1. MoNbC in P-31m, substitutionally disordered alloy: r2SCAN meta-GGA mean nearest neighbour distances (Mo–C) 2.13 Å, mean nearest neighbour distances (Nb–C) 2.17 Å